DFT results

Q: What does GLLB-SC give for Sr3Al2As4 [C2/c]?
A: The theoretical band gap in GLLB-SC is 2.51 eV.